Within LDA, K2Se3 (potassium triselenide) [No. 36] is found to have a cell volume (20 atoms) of 546.7 Å³.
Sn2CaCs3Br9 [No. 46] was studied in r²SCAN+rVV10, where its volume of the unit cell (Z = 4) equals 2242 Å³.